crystal & space group & system & functional & remark & result \\
\hline
LaBiO4 & P21/c & at 600 K & r2SCAN & - & frequency at which the normalised accumulated lattice thermal conductivity reaches 50% 50 cm^-1; frequency at which the normalised accumulated lattice thermal conductivity reaches 90% 138 cm^-1 \\
CoNi4Cu3 & P2/m & -1% (001) biaxial strain & HSE06 & - & mean density of states in a window of roughly ±0.2 eV centred on E_F 0.265 states/eV per atom; degree of spin polarisation around E_F -17.49 %; maximum local spin moment 2.193 Bohr magnetons \\
TlPbPS4 & Pnma & - & HSE06 & - & calculated direct band gap 2.76 eV \\
fcc Pt(111)/cubic Fe(110) & - & - & r2SCAN+rVV10 & - & ideal work of separation (W_sep) 5.27 J/m^2; shortest distance across the interface 2.37 Å; work function difference (Pt minus Fe) 0.78 eV \\
Pt2Ag2Au3 & C2/m & - & r2SCAN & - & 5d orbital population per Pt atom (occupied states) 9.1; platinum 5d band centre (filled states only, Fermi level at zero) -2.69 eV; 4d orbital population per Ag atom (occupied states) 9.9; silver 4d band centre (filled states only, Fermi level at zero) -4.51 eV; 5d orbital population per Au atom (occupied states) 9.8; gold 5d band centre (filled states only, Fermi level at zero) -4.28 eV \\
Y6WO12 & R-3 & - & PBEsol & - & low-frequency dielectric constant 22.8 \\
Cs2Se2S & Pmc2_1 & - & r2SCAN & - & mean atomic volume 39.8 Å^3/atom \\
Sc4InGeN2 & P-6m2 & - & r2SCAN & - & enthalpy of formation -1.39 eV per atom \\
Y2NiRh2 & Immm & - & r2SCAN & - & volume-normalised absorption cross-section of a small spherical particle in water over 400–700 nm 14 μm²/μm³; volume-normalised absorption cross-section of a small spherical particle in water over 700–1350 nm 4.6 μm²/μm³ \\
YAG (Y3Al5O12) & - & Cr_{Y} & HSE06 & further charges may be stable & 0–0 transition energy for hole capture starting from charge state -1 3.84 eV; lattice reorganization energy λ (h⁺ capture, initial q = -1) 1.64 eV; average phonon energy ⟨ħω⟩ for hole trapping at a defect of charge -1 51 meV; lower-bound estimate of the Huang–Rhys parameter S for hole trapping in charge state -1 32.5; classical activation barrier to radiationless hole capture at a centre of charge -1 0.74 eV; emission peak energy for radiative hole capture in charge state -1 2.20 eV \\
K2NaInP2 & Ibam & at T = 300 K & r2SCAN+rVV10 & - & κ_L 2.1 W/m-K; lattice thermal conductivity κ_l in the absence of isotopic disorder 2.1 W/m-K; phonon thermal conductivity κ_ph in grains of size 100 nm 1.6 W/m-K; phonon thermal diffusivity 1.4 mm²/s; constant-volume heat capacity 1.46 MJ/(m³ K); C_v-weighted anharmonic phonon linewidth as % of frequency 2.2 \\
Ca2Mn3O8 & C2/m & at T = 600 K & r2SCAN+U & - & phonon frequency below which 50% of the heat is carried for a grain size of 100 nm 111 cm^-1; phonon frequency below which 90% of the heat is carried for a grain size of 100 nm 282 cm^-1 \\
Ga(010) on AlF3(01−12) (rhombohedral trifluoride structure) & - & - & r2SCAN+rVV10 & this method failed a lab check: a work of adhesion's change between two substrates & separation work 0.430 J/m^2; work of adhesion (capped at twice the metal surface energy) 0.433 J/m^2; contact angle 132 deg \\
HfOSe & P2_13 & - & r2SCAN & - & calculated VBM–CBM gap 2.80 eV \\
a-SiO2 with a Cr3Pt overlayer & - & - & r2SCAN with HSE06 band edges & a learned potential made the glass; doubtful & p-type Schottky barrier height 4.93 eV \\
YCu2ScTe4 & P2/m & conduction-band electrons & r2SCAN + spin-orbit coupling & The undoped crystal's own electrons and holes change the coefficient by 10 μV/K or more up to 10¹⁸ per cm³ at 300 K, up to 10¹⁹ at 600 K and up to 10²⁰ at 900 K, and the second set's often at heavier doping and lower temperature too. Those values, of which some even have their sign reversed, hang on the gap, and on giving electrons and holes the same relaxation time. r2SCAN usually makes a gap too narrow. HSE06 gives these bands a gap of 0.49 eV & maximum PF/τ at 300 K with a Seebeck coefficient of at least 100 μV/K in magnitude 2.6 ×10¹⁰ W/(m K² s) \\
L12 VCo3 & - & Hf_{V}, 1/8 substitution & BLYP & doubtful: it includes the strain energy of another functional's geometry & energy of substitution -0.20 eV \\
Rb10Au4Se & R-3m & - & r2SCAN & - & 4p orbital population per Rb atom (occupied states) 6.0; rubidium 4p band centre (filled states only, Fermi level at zero) -13.27 eV; 5d orbital population per Au atom (occupied states) 9.9; gold 5d band centre (filled states only, Fermi level at zero) -4.17 eV; 4p orbital population per Se atom (occupied states) 5.4; selenium 4p band centre (filled states only, Fermi level at zero) -2.61 eV \\
ScZr2Ni3Al3 & Amm2 & - & r2SCAN & - & mean atomic volume 15.8 Å^3/atom \\
CsIF2 & P6_3/mmc & - & BLYP & - & incompressibility 13 GPa \\
AgPdRhO4 & Imma & conduction-band electrons & HSE06 + spin-orbit coupling & - & absolute Seebeck coefficient S(T = 900 K) at doping level N = 1e+18 cm⁻³ -689 μV K⁻¹; absolute Seebeck coefficient S(T = 900 K) at doping level N = 1e+19 cm⁻³ -534 μV K⁻¹; absolute Seebeck coefficient S(T = 900 K) at doping level N = 1e+20 cm⁻³ -342 μV K⁻¹; absolute Seebeck coefficient S(T = 900 K) at doping level N = 1e+21 cm⁻³ -168 μV K⁻¹ \\
Na3Y2BiSe6 & C2/m & - & r2SCAN+rVV10 shifted to the HSE06 gap & - & RI (long-wavelength limit) 2.56; high-frequency dielectric constant ε_∞ 6.55; real part of the complex refractive index at 589 nm 2.77; Δn(λ → ∞) 0.157; birefringence at 589 nm 0.210; V-number 9.7 \\
V3Fe4Zn & R-3m & - & r2SCAN & - & CIELAB lightness L* 76; CIE a* 1; colour coordinate b* -5; chroma C* 5 \\
CuAsS & P-3m1 & - & HSE06 & - & lowest ω_opt(Γ) (< 0 if imaginary) 54.20 cm^-1 \\